PBEsol predicts that AuCu4 (I4/m) has a cell volume of 125.4 Å³ and a number of formula units Z of 2.
LDA predicts that body-centered cubic Rb has a cell volume (2 atoms) of 155.4 Å³.
MACE-MPA-0 (machine-learned potential) predicts that trigonal Na<sub>4</sub>Se<sub>3</sub>S (P3m1) has a cell volume of 204.7 Å³ and a number of formula units Z of 1.
PET-MAD-S 1.6 (machine-learned potential) gives trigonal Ge<sub>3</sub>Si (P3m1) a cell volume of 265.7 Å³ and a number of formula units Z of 3.
PBE gives hexagonal LuB<sub>3</sub>O<sub>6</sub> (P6<sub>3</sub>/mmc) a cell volume (Z = 2) of 308.8 Å³.
PBEsol predicts that cubic ScPtAgAl (F-43m) has a cell volume of 262.1 Å³ and a number of atoms in the cell of 16.
PBEsol predicts that hexagonal BaZrSe<sub>2</sub> (P6<sub>3</sub>/mmc) has a cell volume of 201.1 Å³ and a number of formula units Z of 2.
OFR2 predicts that tetragonal CdAu<sub>5</sub>Al (P4/mmm) has a cell volume of 125.0 Å³ and a number of formula units Z of 1.